Simulation summary

Q: What does DFT (r2SCAN) give for YSn4Te2 (P-3m1)?
A: The total spin moment per formula unit is 0.00 μB.

Task: estimate the DFT (PBEsol) result for MnFePt2 (Pmmm) (remark: not the ground state).
Answer: magnetic moment 7.44 μB/formula unit

Task: estimate the LAK result for CoNiAl₂ (P4/mmm).
Answer: magnetic moment 1.16 μB/formula unit

Task: estimate the DFT (r2SCAN) result for BaInSn (Pnma).
Answer: net magnetic moment 0.00 μB/formula unit

Task: estimate the DFT (r2SCAN) result for calciotantite (CaTa₄O₁₁).
Answer: magnetic moment 0.00 μB/formula unit

Task: estimate the r2SCAN+rVV10 result for RbAuHfTe₃ (P2₁/m).
Answer: net moment 0.00 μB/formula unit

Q: What does DFT (r2SCAN) give for lithium pertechnetate (P1̄)?
A: The total magnetization is 0.00 μB per formula unit.

Q: What does r2SCAN+rVV10 give for potassium trichloride (C2/m)?
A: The magnetic moment per formula unit is 0.00 μB.

Q: What does DFT (PBE) give for Sc₂AlGe₂ (P4/mbm)?
A: The total magnetic moment is 0.00 μB/formula unit.

Q: What does WC give for PtPd₄CoSi₃ (Pm) (remark: another spin order may be lower)?
A: The total spin moment per formula unit is 0.82 μB.

Q: What does DFT (PBEsol) give for HfNb₃Co₈Al₄ (Pm3̄m) (remark: another spin order may be lower)?
A: The magnetic moment is 6.90 μB per formula unit.

Task: estimate the DFT (r2SCAN) result for Rh₂TiSn (I4/mmm).
Answer: total magnetic moment per formula unit 0.00 μB

Q: What does DFT (r2SCAN) give for InBF4 (Pnma)?
A: The net magnetic moment is 0.00 μB per formula unit.

Q: What does r2SCAN+rVV10 give for lithium gallium diselenide (Pna2₁)?
A: The magnetic moment is 0.00 μB/formula unit.

Task: estimate the r2SCAN+rVV10 result for InGeSe₃ (P3̄1m).
Answer: total spin moment 0.00 μB per formula unit

Task: estimate the r2SCAN+rVV10 result for SrMg₂As₂ (P3̄m1).
Answer: net moment per formula unit 0.00 μB